DFT results

Mg5Ag6Ga [Immm] was studied in r²SCAN, where its cell volume equals 424.3 Å³, its number of formula units Z equals 2 and its volume per atom equals 17.68 Å³.
Within GGA-PBEsol, Er3InO [Pm-3m, No. 221] is found to have a cell volume (5 atoms) of 105.8 Å³.
Pb3SiSe [P3m1, No. 156] was studied in vdW-DF-cx, where its conventional cell volume equals 147.0 Å³, its number of atoms in the cell equals 5 and its volume per atom equals 29.41 Å³.
AgBi3O6 [P21/c, No. 14] was studied in r²SCAN, where its volume of the conventional unit cell equals 296.6 Å³, its number of atoms in the cell equals 20 and its volume per atom equals 14.83 Å³.